Computed values

Calculations on Y3ZnAl2 [P4/mmm, No. 123] with PET-MAD-S 1.6 (machine-learned potential) yield a lowest ω_opt(Γ) (< 0 if imaginary) of 88.48 1/cm.